Computed values

AgAlP$_{2}$S$_{6}$ [C2] | r2SCAN and r2SCAN+rVV10 (remark: signs depend on the cell's orientation) | electronic contribution to the Pockels coefficient r$_{61}$ 1.54 pm/V | electronic contribution to the Pockels coefficient r$_{12}$ 1.54 pm/V | electronic contribution to the Pockels coefficient r$_{22}$ -1.40 pm/V | electronic contribution to the Pockels coefficient r$_{32}$ 0.23 pm/V | electronic contribution to the Pockels coefficient r$_{43}$ 0.14 pm/V | electronic contribution to the Pockels coefficient r$_{52}$ 0.03 pm/V
half-Heusler ZrPtSn | r2SCAN (remark: signs depend on the cell's orientation) | electronic contribution to the Pockels coefficient r$_{41}$ 0.87 pm/V
TlVO$_{2}$(SO$_{4}$)·3H$_{2}$O [P2$_{1}$] | r2SCAN (remark: signs depend on the cell's orientation) | electronic contribution to the Pockels coefficient r$_{22}$ -0.73 pm/V | electronic contribution to the Pockels coefficient r$_{61}$ -1.65 pm/V | electronic contribution to the Pockels coefficient r$_{32}$ -0.24 pm/V | electronic contribution to the Pockels coefficient r$_{12}$ -1.54 pm/V | electronic contribution to the Pockels coefficient r$_{43}$ -0.24 pm/V | electronic contribution to the Pockels coefficient r$_{41}$ 0.03 pm/V
Ca$_{2}$ZrF$_{8}$ [I$\bar{4}$2m] | r2SCAN (remark: signs depend on the cell's orientation) | electronic contribution to the Pockels coefficient r$_{41}$ -0.04 pm/V | electronic contribution to the Pockels coefficient r$_{63}$ -0.04 pm/V
Ba$_{2}$Ti$_{6}$O$_{11}$N$_{2}$ [Cm] | r2SCAN (remark: signs depend on the cell's orientation) | electronic contribution to the Pockels coefficient r$_{13}$ -0.25 pm/V | electronic contribution to the Pockels coefficient r$_{33}$ -0.13 pm/V | electronic contribution to the Pockels coefficient r$_{62}$ 0.01 pm/V | electronic contribution to the Pockels coefficient r$_{51}$ -0.21 pm/V | electronic contribution to the Pockels coefficient r$_{53}$ -0.09 pm/V | electronic contribution to the Pockels coefficient r$_{11}$ -0.31 pm/V
BaSrSeS [R3m] | r2SCAN and r2SCAN+rVV10 (remark: signs depend on the cell's orientation) | electronic contribution to the Pockels coefficient r$_{51}$ 0.04 pm/V | electronic contribution to the Pockels coefficient r$_{13}$ 0.04 pm/V | electronic contribution to the Pockels coefficient r$_{22}$ -0.08 pm/V | electronic contribution to the Pockels coefficient r$_{33}$ -0.19 pm/V